First-principles data

When Ba1 Ge2 Mg4 Si1 [No. 123] is calculated with hybrid DFT (HSE06), the unit cell volume (Z = 1) is 186.2 Å³. When In1 Mn1 Si1 [No. 47] is calculated with DFT (r2SCAN), the unit cell volume is 110.1 Å³ and the number of formula units Z is 2. When Ga1 P1 Si1 [No. 160] is calculated with HSEsol, the cell volume (hexagonal axes) is 358.0 Å³ and the number of atoms in the cell is 18. We ran vdW-DF3-opt2 on Cd1 K2 O4 Si1 [No. 82] and found that its unit cell volume (Z = 2) is 250.9 Å³. When As2 Os3 S4 [No. 14] is calculated with DFT (r2SCAN), the cell volume V is 293.6 Å³ and the number of atoms in the cell is 18. When Ca1 O6 Sn2 Sr1 [No. 123] is calculated with PBE+U, the unit-cell volume is 136.7 Å³, the number of formula units Z is 1 and the volume per atom is 13.67 Å³. We ran PBE+D3(BJ) on As1 Sb1 Se1 Te2 [No. 160] and found that its conventional cell volume (hexagonal axes, Z = 3) is 412.5 Å³ and its volume per atom is 27.50 Å³. When Ga5N2P2As [R3m] is calculated with PET-OMAD-S (machine-learned potential), the cell volume (hexagonal axes) is 505.5 Å³ and the number of formula units Z is 3. We ran r2SCAN+U on Al2 Mn2 O7 [No. 12] and found that its unit cell volume is 220.9 Å³ and its number of atoms in the cell is 22. We ran r2SCAN+rVV10 on Bi4 Pb5 [No. 12] and found that its conventional cell volume (36 atoms) is 1122 Å³. When Al1 In1 Ni2 Zr1 [No. 65] is calculated with DFT (LDA), the unit cell volume (20 atoms) is 306.1 Å³. We ran PET-OMat-S (machine-learned potential) on As3 B1 In4 Sb2 [No. 160] and found that its cell volume (hexagonal axes) is 875.1 Å³ and its number of atoms in the cell is 30. When ZrNi4Rh [F-43m] is calculated with DFT (r2SCAN), the volume of the unit cell is 302.4 Å³ and the number of formula units Z is 4. When Ca2 F2 O2 [No. 164] is calculated with r2SCAN+rVV10, the unit cell volume is 80.94 Å³, the number of atoms in the cell is 6 and the volume per atom is 13.49 Å³. When Cu1 Pt4 Sb3 [No. 63] is calculated with r2SCAN+rVV10, the cell volume V is 613.1 Å³ and the number of formula units Z is 4. When Pt3 S1 Se4 Te1 [No. 8] is calculated with r2SCAN+D3(BJ), the cell volume is 385.6 Å³ and the number of formula units Z is 2. When H6 Li1 Mg1 Mn1 [No. 119] is calculated with DFT (r2SCAN), the conventional cell volume is 139.9 Å³ and the number of formula units Z is 2. When Ag1 Au1 Ca1 Ge1 S4 [No. 5] is calculated with DFT (r2SCAN), the unit cell volume is 369.4 Å³, the number of formula units Z is 2 and the volume per atom is 23.09 Å³. We ran hybrid DFT (HSE06) on ordered MgS₀.₂₅Se₀.₇₅ [No. 47] and found that its unit-cell volume is 157.5 Å³, its number of atoms in the cell is 8 and its volume per atom is 19.68 Å³. We ran DFT (r2SCAN) on Cd1 Hg1 Mg4 S6 [No. 156] and found that its cell volume is 284.3 Å³ and its number of formula units Z is 1. When Mg1 Sc1 Ti1 Zr1 [No. 99] is calculated with DFT (r2SCAN), the conventional cell volume is 87.60 Å³, the number of atoms in the cell is 4 and the volume per atom is 21.90 Å³. When Cu1 Fe2 Ni8 [No. 12] is calculated with DFT (r2SCAN), the cell volume (Z = 2) is 238.0 Å³. We ran DFT (r2SCAN) on C15 CaPt₂ and found that its conventional cell volume is 449.2 Å³ and its number of atoms in the cell is 24. We ran PBE+D3(BJ) on CaC2-type calcium peroxide and found that its cell volume is 72.91 Å³, its number of atoms in the cell is 6 and its volume per atom is 12.15 Å³.